We ran r2SCAN and HSE06 on Ba₂NdRuO₆ [No. 12] and found that its high-frequency dielectric constant is 5.04, its ionic permittivity is 22.4, its refr. index is 2.24, its refractive index anisotropy (Δn) is 0.011, its reflectivity below the band gap is 0.147 and its electronic polarizability is 21.1 Å³ per formula unit.
We ran HSE06 on YInS2 [R3m] and found that its high-frequency dielectric constant is 7.53, its refr. index is 2.74, its refractive index anisotropy (Δn) is 0.168, its reflectivity below the band gap is 0.217 and its electronic polarizability is 16.7 Å³ per formula unit.
We ran HSE06 on double perovskite La₂NiPtO₆ and found that its high-frequency dielectric constant is 5.34, its refr. index is 2.31, its refractive index anisotropy (Δn) is 0.028, its reflectivity below the band gap is 0.157 and its electronic polarizability is 17.6 Å³ per formula unit.
We ran HSE06 on MgCdSe₂ [No. 26] and found that its high-frequency dielectric constant is 4.98, its refr. index is 2.23, its refractive index anisotropy (Δn) is 0.028, its reflectivity below the band gap is 0.145 and its electronic polarizability is 14.8 Å³ per formula unit.